Crystal, Symmetry, System, experiment, Method, Result
Pt2BaSb2, "C2/m, No. 12", -, -, r2SCAN+rVV10, real part of the dielectric function at 633 nm 0.97; imaginary part of the relative permittivity at 633 nm 14
Al2PdF5, "P4/mmm, No. 123", -, -, vdW-DF-cx, mean density of states in a window of roughly ±0.2 eV centred on EF 0.098 states/eV per atom
ZnRhSr2, "R3m, No. 160", -, -, GGA-PBEsol, "elastic stiffness constant C33 26.75 GPa; elastic stiffness constant C44 5.13 GPa; orientationally averaged unscreened plasma frequency 3.842 eV; ħω_p,ab 3.912 eV; intraband plasma energy for polarisation parallel to the c axis 3.700 eV; ρ × λ (directional average) 16.51 10⁻¹⁶ Ω m²"
PbRaSe2, "R-3m, No. 166", -, -, HSE06 hybrid DFT, lowest zone-center optical phonon frequency (negative if imaginary) 31.40 cm⁻¹
AlPtLa, "Pnma, No. 62", "(001) facet, 3.9 Å slab", -, r2SCAN meta-GGA, workfunction 2.27 eV
Hg2AgTl2Br8, "C2/m, No. 12", -, -, r2SCAN+rVV10, theoretical VBM–CBM gap 0.00 eV
LaNiCuAs2, I-4m2, -, -, r2SCAN meta-GGA, unscreened Drude plasma frequency ħω_p 4.10 eV; first (lowest) plasmon energy 15.51 eV; fraction of incident sunlight absorbed by an opaque specimen 46 %; fraction of daylight transmitted by a 10-nm-thick film 34 %; spectral width of the indefinite-permittivity range 0.00 eV; average interband ε₂ between 800 and 2500 nm 31
Sr2Zn2O2TeSe, P3m1, -, -, r2SCAN shifted to the HSE06 gap, theoretical E_onset − Eg 1.29 eV; energy at which direct absorption first reaches 10 per micrometre 3.62 eV; direct optical absorption coefficient α at λ = 589 nm 0.16 per μm; photovoltaic efficiency limit of a 0.5 μm film from direct optical transitions 4.4 %
V5B6, "Cmmm, No. 65", (111) facet, -, r2SCAN meta-GGA, workfunction 4.64 eV
Ge3SiC2, "P1, No. 1", under 5 GPa, -, r2SCAN meta-GGA, theoretical VBM–CBM gap 0.00 eV
CsRbK2Ca4Sb4, I4mm, -, -, PET-OMat-S (machine-learned potential), bulk modulus K 18 GPa
wurtzite gallium nitride, -, S_N–Ca_Ga complex, -, HSE06 hybrid DFT, transition level ε(+1/0) measured from the VBM 0.28 eV; transition level ε(+1/0) measured down from the CBM 2.92 eV
AlMnAg2Se4, "I-4, No. 82", -, -, r2SCAN+rVV10, g(EF) 0.41 per eV per atom
HfMgAs2, "R-3m, No. 166", -, -, r2SCAN meta-GGA, reflectance at 450 nm 29 %; reflectance at 550 nm 45 %; reflectance at 633 nm 57 %; reflectance at 650 nm 57 %
beta-aluminum titanate, -, temperature: 300, thermal conductivity 2 W/(m K), HSE06 hybrid DFT, "largest principal value of the lattice thermal conductivity tensor at 300 K (HSE06, phonon BTE) 12.59 W/m·K; Tr(κL)/3 of the isotope-pure crystal at 300 K from the phonon Boltzmann equation with HSE06 11.46 W/m·K; four-phonon scattering fraction for heat-carrying phonons at 300 K (BTE, HSE06) 10.0 %; phonon mean free path at 50% cumulative lattice thermal conductivity at 300 K (BTE, HSE06) 99.4 nm; HSE06 phonon thermal conductivity in the b direction at 300 K from Boltzmann transport theory 12.59 W/m·K; c-axis κl at T = 300 K obtained by solving the BTE at the HSE06 level 11.34 W/m·K"
Mg2Sn2AsP3, C2, holes, -, r2SCAN+SOC, thermopower at 300 K for a doping level of 1e+18 cm⁻³ 483 μV K⁻¹; thermopower at 300 K for a doping level of 1e+19 cm⁻³ 297 μV K⁻¹; thermopower at 300 K for a doping level of 1e+20 cm⁻³ 155 μV K⁻¹; thermopower at 300 K for a doping level of 1e+21 cm⁻³ 64 μV K⁻¹